Simulation summary

Li₆Ta₄Mn₅H₃₀ (space group I-4, No. 82)
functional: r²SCAN
net magnetic moment: 0.00 μB/formula unit

VFe3N (space group Pm-3m)
functional: GGA-PBEsol
remark: doubtful; another spin order may be lower
net moment per formula unit: 2.15 μB

LaMnO₃ (space group P2₁/c, No. 14)
functional: r²SCAN+U
net moment per formula unit: 4.0 μB

BiZnO₂Br (space group P4mm, No. 99)
functional: r²SCAN+rVV10
total magnetic moment: 0.00 μB per formula unit

L12 FePd3 (space group Pm-3m)
functional: GGA-PBEsol
net moment per formula unit: 4.35 μB

Yb₂CoIr₃ (space group R-3m, No. 166)
functional: r²SCAN
magnetic moment: 2.44 μB per formula unit

CrGaS₂I₂ (space group Pmm2, No. 25)
functional: HSEsol
remark: another spin order may be lower
net moment: 3.0 μB/formula unit

MgCuAs (space group P4/nmm, No. 129)
functional: r²SCAN+rVV10
total magnetic moment: 0.00 μB per formula unit

RbKZrO3 (space group C2/m)
functional: r²SCAN+rVV10
total spin moment: 0.00 μB/formula unit

perovskite TbCrO₃
functional: r²SCAN
remark: 4f moments left out
magnetic moment: 0.00 μB/formula unit

Ba₂N (space group P-31m, No. 162)
functional: r²SCAN
total spin moment per formula unit: 0.3 μB

Be₂AsN₃ (space group Cmc2₁, No. 36)
functional: r²SCAN
magnetic moment: 0.00 μB per formula unit